Calculated properties

## monoclinic Fe2Al9Si4O24 in C2/m
hybrid DFT (HSE06) results
clamped-ion dielectric permittivity ε(∞): 4.36
refraction index: 2.09
birefringence: 0.873
normal-incidence reflectivity from ε∞: 0.124
electronic polarizability αe: 46.2 Å³ per formula unit